Computed values

Within r2SCAN+rVV10, O4STe (space group C2/c, monoclinic) is found to have a formation energy relative to the convex hull of 163 meV atom⁻¹, a cohesive energy (E_coh) of 3.86 eV per atom, a density of 3.32 g/cm3 and a formation energy E_f calculated with spin–orbit coupling (SOC) of -1.023 eV per atom.

CaI6RbSb (space group P312, trigonal) was studied in HSE06+BSE, where its binding energy E_b of the lowest-energy direct exciton equals 0.761 eV and its first bright exciton energy E_X equals 2.470 eV.

Within r2SCAN with HSE06 band edges, interstitial Y in M-YTaO4 (space group C2/c) is found to have a trap level E_t − E_v (3+/2+) of 3.71 eV, a trap depth E_c − E_t (3+/2+) of 2.01 eV and a trap depth E_c − E_t (2+/+) of 1.59 eV.

Hf8RuTe6 (space group Pmmn, orthorhombic) was studied in r2SCAN, where its principal component of the electric field gradient at the ruthenium site equals 10.4 ×10²¹ V/m², its asymmetry parameter of the electric field gradient at Ru equals 0.11, its magnitude of e²qQ/h at the Ru site equals 116 MHz and its highest ν_NQR(Ru) equals 34.8 MHz.

Li6Pb5Sr3 (space group Immm, orthorhombic) was studied in r2SCAN, where its electron occupation of the 6s subshell per lead atom equals 1.7, its normalized first moment of the occupied Pb 6s projected density of states about E_F equals -8.39 eV, its electron occupation of the 6p subshell per lead atom equals 3.6 and its normalized first moment of the occupied Pb 6p projected density of states about E_F equals -1.54 eV.

A random alloy of V0.5Ge0.5O2 (space group P42/mnm) was studied in HSE06, where its computed band gap equals 2.09 eV.

Within HSE06 with spin–orbit coupling, conduction-band electrons in HgSSn (space group Cmcm, orthorhombic) is found to have a thermopower at 600 K for a doping level of 1e+18 cm⁻³ of -18 μV/K, a thermopower at 600 K for a doping level of 1e+19 cm⁻³ of -19 μV/K, a thermopower at 600 K for a doping level of 1e+20 cm⁻³ of -27 μV/K and a thermopower at 600 K for a doping level of 1e+21 cm⁻³ of -24 μV/K.

AgAuBaGe2 (space group I-4m2, tetragonal) was studied in PET-MAD-S 1.6 (machine-learned potential), where its formation energy equals -0.45 eV per atom.

Within optPBE-vdW, AsIn5PSb3 (010) (space group Imm2, orthorhombic) (6.7 Å slab) (remark: doubtful: it includes the strain energy of another functional's geometry) is found to have a γ_surf of 0.51 J/m².

Within r2SCAN, InIr4La2Sn3 (space group P-4m2, tetragonal) is found to have a Bader partial charge averaged over La sites of 1.66 e, a Bader partial charge averaged over Ir sites of -1.30 e, a Bader partial charge averaged over In sites of 0.49 e and a Bader partial charge averaged over Sn sites of 0.47 e.

amorphous Si0.72Ca0.28O1.72 was studied in r2SCAN+rVV10 (remark: a learned potential made the glass), where its harmonic specific heat at 100 K equals 0.283 J/g·K, its harmonic specific heat at 150 K equals 0.434 J/g·K, its harmonic specific heat at 200 K equals 0.555 J/g·K, its harmonic specific heat at 250 K equals 0.653 J/g·K, its harmonic specific heat at room temperature equals 0.733 J/g·K and its harmonic specific heat at 400 K equals 0.852 J/g·K.

Within r2SCAN+U+rVV10, Cl5CuKMn (space group C2/c, monoclinic) is found to have a spin splitting between the valence band edges of 0.88 eV and a spin splitting between the conduction band edges of 3.54 eV.

CoNb2S4 (space group Pnnm, orthorhombic) was studied in r2SCAN, where its bulk elastic modulus equals 101 GPa.

orthorhombic CuO2Sr ((010) biaxial strain, ε = -1%) was studied in r2SCAN, where its ΔE vs. the undeformed cell equals 1.498 meV atom⁻¹ and its mean in-plane normal stress in the tension-positive convention equals -1.646 GPa.

Within r2SCAN+D3(BJ), NSbSe (space group P21/c, monoclinic) ((001) biaxial strain, ε = +2%) is found to have a directionally averaged hole effective mass (harmonic mean) of 0.326 m_e.

Ca2LaN4Ta (space group Pmn21, orthorhombic) was studied in r2SCAN (remark: signs depend on the cell's orientation), where its ionic contribution to the Pockels coefficient r33 equals -3.20 pm/V, its ionic contribution to the Pockels coefficient r23 equals 1.71 pm/V, its ionic contribution to the Pockels coefficient r13 equals 1.58 pm/V, its ionic contribution to the Pockels coefficient r42 equals 0.41 pm/V and its ionic contribution to the Pockels coefficient r51 equals 0.36 pm/V.